Compound & Symmetry & Theory & E above hull [meV/atom] & Atomisation energy per atom [eV per atom] & Density of states at the Fermi energy [per eV per atom] & Sommerfeld constant without mass enhancement [mJ/(mol K²)] & Density [g/cm3] & SOC-corrected formation energy [eV per atom] \\
\hline
La2Au & Pnma & r2SCAN & 0.0 & 4.39 & 0.89 & 6.30 & 8.59 & -0.660 \\